Computed values

rev-vdW-DF2 predicts that beta-vanadia has a unit cell volume of 161.2 Å³ and a number of formula units Z of 2.